Calculated properties

MgPd5As (P4/mmm, no. 123)
functional: r²SCAN
unit cell volume (Z = 1): 110.2 Å³

Be2Hg3Zn3S8 (P3m1)
functional: GGA-PBE
unit-cell volume (16 atoms): 336.3 Å³

B1 yttrium monoselenide
functional: DFT-LDA
cell volume V (Z = 4): 178.7 Å³

ZnHgTe2 (R3m)
functional: Stillinger-Weber (force field)
unit cell volume (hexagonal axes): 370.6 Å³
number of formula units Z: 3
volume per atom: 30.88 Å³

LiScS2 (P3m1, no. 156)
functional: vdW-DF2
cell volume (Z = 2): 154.2 Å³
volume per atom: 19.28 Å³

CsBaSb (P4/nmm, no. 129)
functional: HSE
cell volume V: 320.8 Å³
number of formula units Z: 2
volume per atom: 53.47 Å³

Mg8S3Se4Te (P4/mmm, no. 123)
functional: r²SCAN
conventional cell volume (16 atoms): 322.6 Å³
volume per atom: 20.16 Å³

Fe2CrV3O12 (P-1)
functional: r2SCAN+U
unit-cell volume: 460.4 Å³
number of formula units Z: 2
volume per atom: 12.79 Å³

L12 Ni3Ge (Pm-3m, no. 221)
functional: r²SCAN
unit cell volume (Z = 1): 44.09 Å³

Zr13Nb3N16 (Pm-3m, no. 221)
functional: GGA-PBEsol
unit cell volume (64 atoms): 738.6 Å³

SiGe (R-3m, no. 166)
functional: CHGNet 0.3.0 (machine-learned potential)
volume of the conventional unit cell (hexagonal axes): 263.6 Å³
number of formula units Z: 6

cubic potassium hexachlorotellurate(IV) (Fm-3m, no. 225)
functional: GGA-PBE
conventional cell volume (Z = 4): 1057 Å³